Computed values

PET-OMAD-S (machine-learned potential) run on Mg3Y4Ga in P4/mmm finished: enthalpy of formation = -0.24 eV/atom
r²SCAN run on Cu7RaK3S6 in C2/m finished: enthalpy of formation = -0.85 eV/atom
r2SCAN+U run on VTi2O5 in Cmcm finished: enthalpy of formation = -3.02 eV/atom
LDA run on Sn7Si in R3m finished: enthalpy of formation = 0.06 eV/atom
r²SCAN run on Pb5In4Ca in Cmmm finished: enthalpy of formation = -0.14 eV/atom
HSE run on ZrMo5Ge2 in P-4m2 finished: enthalpy of formation = -0.22 eV/atom
optB86b-vdW run on PdLi2 in R-3m finished: enthalpy of formation = -0.27 eV/atom
MS-PBEl run on Ni2BiSbAs2 in P21 (remark: doubtful: it includes the strain energy of another functional's geometry) finished: enthalpy of formation = -0.17 eV/atom
r2SCAN+rVV10 run on ruthenium monosulfide (RuS) in P4/nmm finished: enthalpy of formation = -0.41 eV/atom
r2SCAN+U+rVV10 run on InMn3I8 in R-3m finished: enthalpy of formation = -0.75 eV/atom
r2SCAN+rVV10 run on TlAs in P-1 finished: enthalpy of formation = 0.00 eV/atom
r²SCAN run on Cu5Sn2S7 in Cc finished: enthalpy of formation = -0.43 eV/atom
r2SCAN+rVV10 run on SnK2Se2S in C2/m finished: enthalpy of formation = -1.06 eV/atom
r²SCAN run on Tc3WO12 in Im-3m finished: enthalpy of formation = -1.65 eV/atom
r2SCANh run on Ag12Al11AsSe12S12 in P1 finished: enthalpy of formation = -0.79 eV/atom
r2SCAN+rVV10 run on Si3O11P2 in P-1 finished: enthalpy of formation = -2.73 eV/atom